formula & space group & system & experiment & functional & remark & result \\
\hline
AlB2-type MgB2 & - & spin-orbit: if heavy & - & r²SCAN & - & logarithmic mean energy of the phonons that couple in r2SCAN, with any correction for spin-orbit coupling 61.4 meV; London penetration depth without defects in r2SCAN, with any correction for spin-orbit coupling 36 nm; coherence length without defects in r2SCAN, with any correction for spin-orbit coupling 49 nm; spread of the superconducting gap over the Fermi surface in r2SCAN, with any correction for spin-orbit coupling 181 %; product of λ and the phonons' mean square energy in r2SCAN, with any correction for spin-orbit coupling 2929 meV² \\
CsCl-type TiFe & - & - & density = 6.5 g/cm³ (298 K, as-cast) & r²SCAN & - & density 6.79 g/cm³; energy above competing phases -49 meV/atom; cohesive energy 4.90 eV/atom; states at Fermi level 0.19 per eV per atom \\
CaTaGe(101) slab & P4/nmm & 14.3 Å thick film & - & r2SCAN+SOC & - & work function 2.41 eV \\
Sr2Al2Si3 & C2/m & - & - & HSE06 & - & theoretical band gap 0.00 eV \\
Rb2NpI4Br2 & C2/m & - & - & HSE06 & - & theoretical band gap 2.21 eV \\
MnBr2 & P-3m1 & - & - & r2SCAN+U+rVV10 & - & rms displacement along one axis at 298 K (Mn) 0.135 Å; rms displacement along one axis at 298 K (Br) 0.128 Å \\
In0.25Al0.125Ga0.625N/Al0.6875Ga0.3125N on GaN(0001) & - & - & - & HSE06 + spin-orbit coupling & this method failed a lab check: barrier for holes & hole barrier from the first layer into the second 0.617 eV \\
Fe5Co6Ga & Immm & - & - & r²SCAN & - & elongation of the equilibrium shape 1.02; flatness of the equilibrium shape 1.03; mean surface energy of the equilibrium shape 2.63 J/m²; formation energy of a 5 nm particle 0.001 eV per atom; sphericity of the equilibrium shape 0.96 \\
La2MgIr4As3 & P-4m2 & - & - & r²SCAN & - & resistivity times mean free path along worst axis 25.6 ×10⁻¹⁶ Ω m² \\
V8Rh & I4/mmm & [001] axis strained uniaxially by +1.2% & - & PBEsol & - & lowest optical phonon at the zone centre (negative if imaginary) 146.3 cm⁻¹ \\
Cmcm ZrSi2(010) on P21 HfZrO4(001) [ferroelectric hafnia (100)] & - & - & - & r2SCAN+rVV10 & this method failed a lab check: work of separation & work of separation 2.73 J/m² \\
Ca2Pb & Pnma & (100) surface, 11.0 Å film & - & HSEsol & - & surface ionization energy 2.93 eV \\
Ho2Al3Si2 & C2/m & - & - & r²SCAN & - & resistivity times mean free path along worst axis 22.3 ×10⁻¹⁶ Ω m² \\
La6Bi3As2Se & C2/m & - & - & r2SCAN+rVV10 & - & band centre from the Fermi level (filled shells, Se 4p) -4.13 eV \\
wurtzite ZnO & P6_3mc & pair made of O-site N and a native Zn interstitial (N_{O}–Zn_{i}) & - & PBE0 & - & transition level above valence band (+2/+1) 0.49 eV \\
NaSr2LaSe4 & P2/m & -1.5% biaxial strain parallel to (001) & - & vdW-DF & - & energy relative to the unstrained cell 3.134 meV/atom; mean in-plane stress, positive in tension -1.096 GPa \\